Simulation summary

LiTcF5 (C2/c, #15) was studied in r2SCAN meta-GGA, where its atomic volume equals 14 A^3/atom.
Within r²SCAN+rVV10, MgIn4Al2SiP8 (P2, #3) is found to have an atomic volume of 23 A^3/atom.